- Ta2Ni2In (P4/mbm, #127): r²SCAN unit cell volume 153.1 Å³, number of atoms in the cell 10
- bcc Nb: PBEsol+SOC unit cell volume (2 atoms) 35.40 Å³, volume per atom 17.70 Å³